First-principles data

r2SCAN gives NaHf2N3 [I4/mmm] a unit cell volume (Z = 2) of 178.7 Å³.

r2SCAN predicts that NaBiTe2 [P4/mmm] has a unit cell volume (Z = 1) of 127.3 Å³.

HSE06 predicts that RhPtAg2Al4 [P4mm] has a unit cell volume of 121.1 Å³ and a number of formula units Z of 1.

r2SCAN gives SrPbCu4O4 [I-4m2] a unit cell volume of 295.5 Å³, a number of formula units Z of 2 and a volume per atom of 14.78 Å³.

PBE gives NaBiF6 [R-3] a unit cell volume (hexagonal axes, Z = 3) of 454.3 Å³ and a volume per atom of 18.93 Å³.

r2SCAN gives TiCo3 [I4/mmm] (remark: doubtful) a unit cell volume (Z = 2) of 94.62 Å³.

r2SCAN predicts that CaC2O4 [C2/m] has a unit cell volume of 437.4 Å³ and a number of atoms in the cell of 28.

PET-OMat-S+D3(BJ) (machine-learned potential) gives Y2AlGaN4 [R3m] a unit cell volume (hexagonal axes, 24 atoms) of 278.5 Å³.

HSE06 gives Zr8CN [Fm-3m] a unit cell volume of 768.6 Å³ and a number of atoms in the cell of 40.

PBE0 gives C15 GdRh2 a unit cell volume (Z = 8) of 423.6 Å³ and a volume per atom of 17.65 Å³.

r2SCAN gives BaCuSn [P4/nmm] a unit cell volume (6 atoms) of 173.6 Å³ and a volume per atom of 28.93 Å³.

HSE12s gives Ti2Ru7 [Fmmm] a unit cell volume (36 atoms) of 512.1 Å³.

HSE06 gives Sn2TeS [Pmn21] a unit cell volume of 235.4 Å³, a number of formula units Z of 2 and a volume per atom of 29.42 Å³.

PBEsol predicts that half-Heusler LuNiBi has a unit cell volume of 251.3 Å³ and a number of formula units Z of 4.

r2SCAN+U predicts that Li2CrF4 [I-4] has a unit cell volume of 171.2 Å³, a number of atoms in the cell of 14 and a volume per atom of 12.23 Å³.

r2SCAN+rVV10 gives vacancy-ordered double perovskite Rb2TeCl6 [Fm-3m] a unit cell volume of 1045 Å³, a number of atoms in the cell of 36 and a volume per atom of 29.02 Å³.

SCAN predicts that La2InCd [P4/mmm] has a unit cell volume (4 atoms) of 121.9 Å³.

HSEsol gives MgMnTe2 [P-3m1] a unit cell volume (Z = 1) of 100.1 Å³ and a volume per atom of 25.03 Å³.

SevenNet-0 (machine-learned potential) gives Zn2GeO4 [I-42d] a unit cell volume (Z = 4) of 353.7 Å³.

LDA predicts that MnRh3B2C2 [P-6m2] has a unit cell volume (8 atoms) of 74.31 Å³ and a volume per atom of 9.289 Å³.

OFR2 predicts that LaPt3 [Pm-3m] has a unit cell volume of 73.16 Å³ and a number of formula units Z of 1.

PBEsol predicts that full-Heusler TaFe2Al [Fm-3m] has a unit cell volume of 199.7 Å³ and a number of atoms in the cell of 16.

r2SCAN predicts that ZrTa3N6 [P1] has a unit cell volume (Z = 2) of 264.0 Å³.

vdW-DF3-opt2 gives CuSCN [Pbca] a unit cell volume of 515.2 Å³ and a number of formula units Z of 8.